Task: estimate the r²SCAN result for Ca2Cu5Zn12 (space group R-3m, #166).
Answer: unscreened Drude plasma energy 4.74 eV, minimum Drude plasma frequency over polarization directions 4.68 eV, lowest volume plasmon energy E_p 12.16 eV, −ε_1/ε_2 at 633 nm 1.6, solar absorptivity of the opaque material 23 % and T_lum (film thickness 10 nm) 32 %

Q: What does r²SCAN give for Y2RhAuAl4 (space group Amm2, #38)?
A: The unscreened Drude plasma energy is 3.71 eV, the minimum Drude plasma frequency over polarization directions is 2.59 eV, the lowest volume plasmon energy E_p is 14.97 eV, the −ε_1/ε_2 at 633 nm is 0.10, the solar absorptivity of the opaque material is 45 % and the T_lum (film thickness 10 nm) is 24 %.

Q: What does r²SCAN give for NbCoRhCu (space group F-43m, #216)?
A: The unscreened Drude plasma energy is 3.92 eV, the lowest volume plasmon energy E_p is 14.80 eV, the solar absorptivity of the opaque material is 41 %, the T_lum (film thickness 10 nm) is 16 % and the mean ε2 over 800–2500 nm (interband only, no Drude term) is 36.

Q: What does r²SCAN give for Ni12Sn3Sb (space group P4/mmm, #123)?
A: The unscreened Drude plasma energy is 2.19 eV, the minimum Drude plasma frequency over polarization directions is 1.91 eV, the lowest volume plasmon energy E_p is 16.61 eV, the −ε_1/ε_2 at 633 nm is 0.68, the solar absorptivity of the opaque material is 35 % and the T_lum (film thickness 10 nm) is 28 %.

Task: estimate the r²SCAN result for Sr4Rh2Zn3 (space group C2/m, #12).
Answer: unscreened Drude plasma energy 3.00 eV, minimum Drude plasma frequency over polarization directions 2.45 eV, lowest volume plasmon energy E_p 6.05 eV, −ε_1/ε_2 at 633 nm 0.29, solar absorptivity of the opaque material 44 % and T_lum (film thickness 10 nm) 42 %

Q: What does r²SCAN+U give for Pu2ClF4 (space group R-3m, #166)?
A: The unscreened Drude plasma energy is 0.37 eV, the lowest volume plasmon energy E_p is 0.58 eV, the photon-energy span of the clear window above the plasmon is 2.52 eV, the solar absorptivity of the opaque material is 90 %, the T_lum (film thickness 10 nm) is 95 % and the mean ε2 over 800–2500 nm (interband only, no Drude term) is 0.10.

Task: estimate the r²SCAN+rVV10 result for CaLa3Sb4 (space group Pm-3m, #221).
Answer: unscreened Drude plasma energy 2.67 eV, lowest volume plasmon energy E_p 13.65 eV, solar absorptivity of the opaque material 64 %, T_lum (film thickness 10 nm) 50 % and mean ε2 over 800–2500 nm (interband only, no Drude term) 11

Q: What does r²SCAN give for Ni3Ge2 (space group Pmma, #51)?
A: The unscreened Drude plasma energy is 4.18 eV, the minimum Drude plasma frequency over polarization directions is 3.02 eV, the lowest volume plasmon energy E_p is 18.42 eV, the −ε_1/ε_2 at 633 nm is 0.33, the solar absorptivity of the opaque material is 41 % and the T_lum (film thickness 10 nm) is 33 %.